First-principles data

Formula; Symmetry; Theory; Result
YZn2Ga3; P-1, triclinic; DFT-r2SCAN; "E above hull 90 meV atom⁻¹; cohesive energy per atom 2.94 eV/atom; N(E_F) 0.26 per eV per atom; bare Sommerfeld coefficient 3.72 mJ/(mol K²); ρ_calc 6.40 g/cc"
CrMnGaC; R3m; DFT-r2SCAN; "E above hull 38 meV atom⁻¹; cohesive energy per atom 4.39 eV/atom; N(E_F) 0.29 per eV per atom; bare Sommerfeld coefficient 2.76 mJ/(mol K²); ρ_calc 6.87 g/cc"
GdAsO; Imm2, orthorhombic; DFT-r2SCAN; "E above hull 0.0 meV atom⁻¹; cohesive energy per atom 5.72 eV/atom; N(E_F) 0.11 per eV per atom; bare Sommerfeld coefficient 0.78 mJ/(mol K²); ρ_calc 7.20 g/cc"
Sc2CoAu; P4/mmm, tetragonal; DFT-r2SCAN; "E above hull 0.0 meV atom⁻¹; cohesive energy per atom 4.66 eV/atom; N(E_F) 0.43 per eV per atom; bare Sommerfeld coefficient 4.08 mJ/(mol K²); ρ_calc 8.20 g/cc; formation enthalpy with spin-orbit coupling -0.622 eV/atom"
Sr2Cu7Al12; P-3, trigonal; DFT-r2SCAN; "E above hull 88 meV atom⁻¹; cohesive energy per atom 3.75 eV/atom; N(E_F) 0.30 per eV per atom; bare Sommerfeld coefficient 14.9 mJ/(mol K²); ρ_calc 4.45 g/cc"
Ti4CuC2S; P-6m2; DFT-r2SCAN; "E above hull 91 meV atom⁻¹; cohesive energy per atom 6.03 eV/atom; N(E_F) 0.46 per eV per atom; bare Sommerfeld coefficient 8.64 mJ/(mol K²); ρ_calc 5.08 g/cc"
Zr2PdZn2; C2/m, monoclinic; DFT-r2SCAN; "E above hull 104 meV atom⁻¹; cohesive energy per atom 4.08 eV/atom; N(E_F) 0.76 per eV per atom; bare Sommerfeld coefficient 9.00 mJ/(mol K²); ρ_calc 7.86 g/cc"
La5Ir4Sn10; P4/mbm; DFT-r2SCAN; "E above hull 12 meV atom⁻¹; cohesive energy per atom 5.02 eV/atom; N(E_F) 0.46 per eV per atom; bare Sommerfeld coefficient 20.5 mJ/(mol K²); ρ_calc 9.26 g/cc; formation enthalpy with spin-orbit coupling -0.764 eV/atom"